| Crystal | Space group | Case | Method | Frequency below which heat is carried in 100 nm grains (50%) [cm-1] | Frequency below which heat is carried in 100 nm grains (90%) [cm-1] |
|---|---|---|---|---|---|
| BiZnInS4 | Imma | at 300 K | r²SCAN | 40 | 125 |